(0001)-oriented Ba5Ga5Sn surface in P-6m2, outermost layer half a plane of Ba, subsurface BaGa and, on the other side, outermost layer half a plane of Ba, subsurface BaSn
functional: r²SCAN
mean surface energy: 0.53 J/m²
mean tensile surface stress averaged over directions: 0.7 N/m